Ti2S [Pnnm] | PBEsol | resistivity rise at 300 K 0.40 % per K | resistivity at 77 K 7.5 μΩ cm | resistivity of 8nm wire along best of three axes at 300 K 77 μΩ cm | current weighted mean free path at 300 K 2.9 nm | Drude lifetime at 300 K 12 fs | electronic thermal conductivity by Wiedemann Franz at 300 K 8.7 W/(m K)
NiPdAs [P6̄2m] | r²SCAN | resistivity rise at 300 K 0.35 % per K | resistivity at 77 K 7.7 μΩ cm | resistivity of 8nm wire along best of three axes at 300 K 53 μΩ cm | current weighted mean free path at 300 K 3.8 nm | Drude lifetime at 300 K 7.8 fs | electronic thermal conductivity by Wiedemann Franz at 300 K 19 W/(m K)
ThCr2Si2-type ScCo₂Si₂ | r²SCAN | resistivity rise at 300 K 0.40 % per K | resistivity at 77 K 1.4 μΩ cm | resistivity of 8nm wire along best of three axes at 300 K 19 μΩ cm | current weighted mean free path at 300 K 11 nm | Drude lifetime at 300 K 21 fs | electronic thermal conductivity by Wiedemann Franz at 300 K 53 W/(m K)
La₃Al [Pm3̄m] | r²SCAN | resistivity rise at 300 K 0.34 % per K | resistivity at 77 K 38 μΩ cm | resistivity of 8nm wire along best of three axes at 300 K 170 μΩ cm | current weighted mean free path at 300 K 0.92 nm | Drude lifetime at 300 K 1.7 fs | electronic thermal conductivity by Wiedemann Franz at 300 K 4.5 W/(m K)
Hf (hafnium) [P6₃/mmc] | PBEsol + SOC | resistivity rise at 300 K 0.34 % per K | resistivity at 77 K 12 μΩ cm | resistivity of 8nm wire along best of three axes at 300 K 67 μΩ cm | current weighted mean free path at 300 K 1.8 nm | Drude lifetime at 300 K 4.3 fs | electronic thermal conductivity by Wiedemann Franz at 300 K 13 W/(m K)
BaNi₂Ge [Pmmn] | r²SCAN | resistivity rise at 300 K 0.35 % per K | resistivity at 77 K 3.6 μΩ cm | resistivity of 8nm wire along best of three axes at 300 K 19 μΩ cm | current weighted mean free path at 300 K 11 nm | Drude lifetime at 300 K 20 fs | electronic thermal conductivity by Wiedemann Franz at 300 K 37 W/(m K)
ZrAuGa [P-6m2] | PBEsol + SOC | resistivity rise at 300 K 0.35 % per K | resistivity at 77 K 9.5 μΩ cm | resistivity of 8nm wire along best of three axes at 300 K 89 μΩ cm | current weighted mean free path at 300 K 9.6 nm | Drude lifetime at 300 K 16 fs | electronic thermal conductivity by Wiedemann Franz at 300 K 14 W/(m K)
Y₄Ga₆Al₇ [Im3̄m] | r²SCAN | resistivity rise at 300 K 0.37 % per K | resistivity at 77 K 4.0 μΩ cm | resistivity of 8nm wire along best of three axes at 300 K 47 μΩ cm | current weighted mean free path at 300 K 8.1 nm | Drude lifetime at 300 K 10 fs | electronic thermal conductivity by Wiedemann Franz at 300 K 28 W/(m K)
Sc₃NiPd₂ [P4/mmm] | r²SCAN | resistivity rise at 300 K 0.35 % per K | resistivity at 77 K 2.3 μΩ cm | resistivity of 8nm wire along best of three axes at 300 K 16 μΩ cm | current weighted mean free path at 300 K 7.8 nm | Drude lifetime at 300 K 11 fs | electronic thermal conductivity by Wiedemann Franz at 300 K 63 W/(m K)
ScIr2In [P4/mmm] | PBEsol + SOC | resistivity rise at 300 K 0.35 % per K | resistivity at 77 K 2.3 μΩ cm | resistivity of 8nm wire along best of three axes at 300 K 19 μΩ cm | current weighted mean free path at 300 K 27 nm | Drude lifetime at 300 K 44 fs | electronic thermal conductivity by Wiedemann Franz at 300 K 57 W/(m K)
Ta₄NbRh [Cmmm] | r²SCAN | resistivity rise at 300 K 0.36 % per K | resistivity at 77 K 1.9 μΩ cm | resistivity of 8nm wire along best of three axes at 300 K 18 μΩ cm | current weighted mean free path at 300 K 10 nm | Drude lifetime at 300 K 15 fs | electronic thermal conductivity by Wiedemann Franz at 300 K 57 W/(m K)
Sr₂Pd₃P₃ [Immm] | r²SCAN | resistivity rise at 300 K 0.36 % per K | resistivity at 77 K 8.3 μΩ cm | resistivity of 8nm wire along best of three axes at 300 K 50 μΩ cm | current weighted mean free path at 300 K 6.8 nm | Drude lifetime at 300 K 11 fs | electronic thermal conductivity by Wiedemann Franz at 300 K 15 W/(m K)
L12 Ni₃Ge | r²SCAN | resistivity rise at 300 K 0.37 % per K | resistivity at 77 K 5.5 μΩ cm | resistivity of 8nm wire along best of three axes at 300 K 67 μΩ cm | current weighted mean free path at 300 K 10 nm | Drude lifetime at 300 K 36 fs | electronic thermal conductivity by Wiedemann Franz at 300 K 19 W/(m K)
SrPt2 [Fd-3m] | r²SCAN | resistivity rise at 300 K 0.34 % per K | resistivity at 77 K 5.3 μΩ cm | resistivity of 8nm wire along best of three axes at 300 K 45 μΩ cm | current weighted mean free path at 300 K 6.2 nm | Drude lifetime at 300 K 9.4 fs | electronic thermal conductivity by Wiedemann Franz at 300 K 29 W/(m K)
HoRuSi [Pnma] | r²SCAN | resistivity rise at 300 K 0.37 % per K | resistivity at 77 K 11 μΩ cm | resistivity of 8nm wire along best of three axes at 300 K 57 μΩ cm | current weighted mean free path at 300 K 2.7 nm | Drude lifetime at 300 K 7.7 fs | electronic thermal conductivity by Wiedemann Franz at 300 K 10 W/(m K)
Sc3MgZn4 [I4/mmm] | r²SCAN | resistivity rise at 300 K 0.36 % per K | resistivity at 77 K 4.0 μΩ cm | resistivity of 8nm wire along best of three axes at 300 K 42 μΩ cm | current weighted mean free path at 300 K 9.1 nm | Drude lifetime at 300 K 16 fs | electronic thermal conductivity by Wiedemann Franz at 300 K 29 W/(m K)
Sc₂CoAl₄Ge₂ [I4/mmm] | r²SCAN | resistivity rise at 300 K 0.38 % per K | resistivity at 77 K 2.6 μΩ cm | resistivity of 8nm wire along best of three axes at 300 K 36 μΩ cm | current weighted mean free path at 300 K 13 nm | Drude lifetime at 300 K 23 fs | electronic thermal conductivity by Wiedemann Franz at 300 K 32 W/(m K)
MgAlSi [Pnma] | r²SCAN | resistivity rise at 300 K 0.39 % per K | resistivity at 77 K 1.4 μΩ cm | resistivity of 8nm wire along best of three axes at 300 K 18 μΩ cm | current weighted mean free path at 300 K 13 nm | Drude lifetime at 300 K 12 fs | electronic thermal conductivity by Wiedemann Franz at 300 K 60 W/(m K)
BiPtTe [P2₁3] | PBEsol + SOC | resistivity rise at 300 K 0.34 % per K | resistivity at 77 K 10 μΩ cm | resistivity of 8nm wire along best of three axes at 300 K 80 μΩ cm | current weighted mean free path at 300 K 4.9 nm | Drude lifetime at 300 K 7.6 fs | electronic thermal conductivity by Wiedemann Franz at 300 K 15 W/(m K)
Hf6CoBi2 [P-62m] | PBEsol + SOC | resistivity rise at 300 K 0.35 % per K | resistivity at 77 K 14 μΩ cm | resistivity of 8nm wire along best of three axes at 300 K 34 μΩ cm | current weighted mean free path at 300 K 3.0 nm | Drude lifetime at 300 K 7.1 fs | electronic thermal conductivity by Wiedemann Franz at 300 K 11 W/(m K)
TiGeSi [C2/c] | r²SCAN | resistivity rise at 300 K 0.40 % per K | resistivity at 77 K 1.3 μΩ cm | resistivity of 8nm wire along best of three axes at 300 K 26 μΩ cm | current weighted mean free path at 300 K 11 nm | Drude lifetime at 300 K 14 fs | electronic thermal conductivity by Wiedemann Franz at 300 K 55 W/(m K)
ScPtIn [P6̄2m] | r²SCAN | resistivity rise at 300 K 0.35 % per K | resistivity at 77 K 9.5 μΩ cm | resistivity of 8nm wire along best of three axes at 300 K 37 μΩ cm | current weighted mean free path at 300 K 3.9 nm | Drude lifetime at 300 K 6.8 fs | electronic thermal conductivity by Wiedemann Franz at 300 K 15 W/(m K)
PdPtAuIn [Pmmm] | r²SCAN | resistivity rise at 300 K 0.35 % per K | resistivity at 77 K 2.2 μΩ cm | resistivity of 8nm wire along best of three axes at 300 K 35 μΩ cm | current weighted mean free path at 300 K 26 nm | Drude lifetime at 300 K 31 fs | electronic thermal conductivity by Wiedemann Franz at 300 K 69 W/(m K)
TiGe [Cmcm] | r²SCAN | resistivity rise at 300 K 0.38 % per K | resistivity at 77 K 4.7 μΩ cm | resistivity of 8nm wire along best of three axes at 300 K 53 μΩ cm | current weighted mean free path at 300 K 6.4 nm | Drude lifetime at 300 K 16 fs | electronic thermal conductivity by Wiedemann Franz at 300 K 19 W/(m K)